First-principles data

Fm-3m Co(100)/I-4 ZnAl2Se4(100) junction by r2SCAN+rVV10 (remark: this method failed a lab check: work of separation) -> ideal work of separation 1.24 J m-2
R-3m Cs2O(0001)/P63/mmc MoTe2(0001) junction by r2SCAN+rVV10 -> ideal work of separation 0.381 J m-2, shortest distance across the interface 3.83 Å, interfacial dipole energy -2.37 eV
P-31m PbSb2O6(11-20) on P42/mnm TiO2(101) by r2SCAN+rVV10 -> ideal work of separation 1.38 J m-2, shortest distance across the interface 1.93 Å, interfacial dipole energy -0.266 eV
P63/mmc Cd(10-11) on F-43m ZnTe(110) by r2SCAN+rVV10 (remark: this method failed a lab check: work of separation) -> ideal work of separation 0.67 J m-2
R-3c MgCO3(10-14)/C2/m ZnV2O6(10-1) junction by r2SCAN+rVV10 -> ideal work of separation 0.44 J m-2, shortest distance across the interface 2.24 Å, interfacial dipole energy 0.10 eV
R3m ZrCl2(0001)/Fddd Ag2SO4(001) junction by r2SCAN+rVV10 -> ideal work of separation 0.343 J m-2, shortest distance across the interface 3.07 Å, interfacial dipole energy -0.550 eV
Fm-3m Au(100)/I4/mmm Ba2ZnN2(001) junction by r2SCAN+rVV10 (remark: this method failed a lab check: work of separation) -> ideal work of separation 1.21 J m-2
Fm-3m BaO(100) on F-43m CdSe(100) by r2SCAN+rVV10 -> ideal work of separation 0.745 J m-2, shortest distance across the interface 2.18 Å, interfacial dipole energy -2.49 eV
Im-3m Cs(110)/Pbcn FeAl3Si2(110) junction by r2SCAN+rVV10 -> ideal work of separation 0.95 J m-2, shortest distance across the interface 3.57 Å, work function of Cs minus that of FeAl3Si2 -2.45 eV
Ia-3 Tm2O3(110)/Fm-3m GeTe(110) junction by r2SCAN+rVV10 -> ideal work of separation 0.80 J m-2, shortest distance across the interface 1.87 Å, interfacial dipole energy -1.52 eV
Pnma Ca2Ge(100)/R-3m Ba3V2O8(0001) junction by r2SCAN+rVV10 -> ideal work of separation 0.98 J m-2, shortest distance across the interface 2.27 Å, interfacial dipole energy 1.88 eV
I4/mcm CoSn2(101)/Fm-3m Cu(111) junction, lattice match 3 by r2SCAN+rVV10 -> ideal work of separation 2.19 J m-2, shortest distance across the interface 2.45 Å, work function of CoSn2 minus that of Cu -0.616 eV